Crystal & Space group & Theory & Result \\
\hline
Y2CoPt & P4/mmm & LDA (VWN) & total spin moment 0.39 μB/formula unit \\
Cu16In8GaAl7Se16S16 & P1 & r2SCANh & net magnetic moment 0.00 μB per formula unit \\
Ga5O6N & C2/m & r2SCAN+rVV10 & magnetic moment per formula unit 0.00 μB \\
Ca2Ni2In & C2/c & r²SCAN & magnetic moment per formula unit 0.00 μB \\